First-principles data

r²SCAN gives the (1 1 1) HfZn surface [Pm-3m, #221] a work function of 3.99 eV.

r²SCAN gives the (0 0 1) La<sub>5</sub>V<sub>3</sub>O<sub>7</sub>Se<sub>6</sub> surface [Pmmn, #59] (outermost layer Se, subsurface 2 La) a work function of 3.96 eV.

In experiments on ZrAl3 (phase not stated), the work function is 3.31 eV (1400 K, approximate). PBEsol predicts that the (1 1 1) cubic ZrAl<sub>3</sub> surface (4.7-Å-thick slab) (remark: doubtful) has a work function of 4.32 eV.

MVS predicts that an atomically thin sheet of Hf<sub>2</sub>SiAsTe<sub>2</sub> [P-4m2, #115] (1 ML) (remark: doubtful) has a work function of 4.62 eV.

r²SCAN predicts that the (103) surface of SrIr2As2 [I4/mmm] has a work function of 3.91 eV.

r²SCAN+rVV10 predicts that the (0 0 1) CdSn<sub>2</sub>As<sub>2</sub> surface [I4<sub>1</sub>/amd, #141] has a work function of 3.97 eV.

r²SCAN gives the (100) surface of Sc3CuS [Cmcm] (ending in Sc3CuS over Sc3CuS) a work function of 3.19 eV.

r²SCAN+rVV10 gives the (1 1 1) Cu<sub>2</sub>CdSnTe<sub>2</sub>Se<sub>2</sub> surface [Fmm2, #42] (outermost layer half a layer of Se, subsurface Cd) a work function of 5.02 eV.

r²SCAN predicts that the (111) surface of GaTa4Se8 [F-43m] (ending in Ga over Se) has a work function of 4.89 eV.

r²SCAN gives the (3 1 1) Y<sub>2</sub>RuB<sub>6</sub> surface [Pbam, #55] a work function of 3.74 eV.

r²SCAN gives the (011) surface of MnRhGe [Ima2] (ending in half a plane of Mn over Mn and Mn) a work function of 3.78 eV.

PBEsol predicts that a (010) thin film of VHf<sub>3</sub>NbC<sub>5</sub> (~9 Å thick, indexed on the ordered crystal's axes, outermost Nb replaced by Ta) has a work function of 3.87 eV.

r²SCAN gives the (10-11) CuCrSe<sub>2</sub> surface [R3m, #160] (outermost layer Se, subsurface Cu) a work function of 5.10 eV.

r²SCAN gives the (1 0 0) LaYNiPd surface [Amm2, #38] (outermost layer LaNi, subsurface YPd) a work function of 2.80 eV.

r²SCAN gives the (1 1 1) B2 MnRh surface (outermost layer half a layer of Rh, subsurface Mn) a work function of 4.23 eV.

r²SCAN predicts that the (0 0 1) Sr<sub>2</sub>Au<sub>3</sub>GaAl<sub>4</sub> surface [P-4m2, #115] (outermost layer Sr, subsurface Au) has a work function of 2.31 eV.